Simulation summary

crystal, space group, system, theory, remark, result
monteponite (cadmium(II) oxide), -, substitutional Y impurity at the Cd site, DFT-HSE06, -, donor level (0/+) above E_v 0.90 eV; donor level (0/+) below E_c 0.00 eV
RbIn5S8, C2/m, In antisite on the Rb site, DFT-HSE06, further charges may be stable, transition level (0/2+) above E_v 1.44 eV; transition level (0/2+) below E_c 0.89 eV
SnTe3O8, Ia-3, "substitutional N impurity at the O site, 16c site (0.17, 0.17, 0.17)", r²SCAN with HSE06 band edges, -, triple donor level (2+/3+) above E_v 1.53 eV; triple donor level (2+/3+) below E_c 3.12 eV
Na2BeB2O5, C2/c, "substitutional N impurity at the O site, 4e (0, 0.43, 0.25)", DD-RSH-CAM, further charges may be stable, transition level (+/3+) above E_v 1.93 eV; transition level (+/3+) below E_c 7.71 eV; donor level (0/+) above E_v 2.75 eV; donor level (0/+) below E_c 6.89 eV; acceptor level (-/0) above E_v 5.36 eV; acceptor level (-/0) below E_c 4.28 eV
2H-tungsten disulphide, -, complex of a substitutional O impurity at the S site and a W vacancy, DFT-HSE06, O_S–v_W(-3) may not be converged, triple acceptor level (3-/2-) above E_v 1.42 eV; triple acceptor level (3-/2-) below E_c 0.09 eV
amorphous Si40N40O20 (at.%), -, "substitutional Al impurity at the Si site, site-averaged", DFT-HSE06, this method failed its lab check in oxides; a learned potential made the glass; the carrier often lies away from the defect, acceptor level (-/0) above E_v 0.91 eV; acceptor level (-/0) below E_c 3.77 eV
CuNbO3, P21/c, "O vacancy, 4e (0.25, 0.62, 0.01)", r²SCAN with HSE06 band edges, further charges may be stable, transition level (0/2+) above E_v 1.33 eV
RbNaS, P4/nmm, S vacancy, r²SCAN+rVV10 with HSE06 band edges, further charges may be stable, double donor level (+/2+) above E_v 1.17 eV; double donor level (+/2+) below E_c 2.30 eV; donor level (0/+) above E_v 2.50 eV; donor level (0/+) below E_c 0.96 eV
lithium hexatitanate (Li2Ti6O13), C2/m, H in an interstitial position, r²SCAN with HSE06 band edges, -, donor level (0/+) above E_v 3.92 eV; donor level (0/+) below E_c 0.71 eV
Ba2PtZrO6, Fm-3m, Pt on Ba's site, DD-RSH-CAM, further charges may be stable, double donor level (+/2+) above E_v 0.64 eV; double donor level (+/2+) below E_c 3.65 eV; donor level (0/+) above E_v 0.96 eV; donor level (0/+) below E_c 3.34 eV
Mg2TeSe, I-42d, substitutional Mn impurity at the Mg site, r²SCAN+rVV10 with HSE06 band edges, further charges may be stable, donor level (0/+) above E_v 0.23 eV; donor level (0/+) below E_c 3.04 eV
Ag2CdSnS4, Pc, "Ag vacancy, site 2a at 0.26 0.33 0.75", r²SCAN+rVV10 with HSE06 band edges, -, acceptor level (-/0) above E_v 0.10 eV; acceptor level (-/0) below E_c 1.48 eV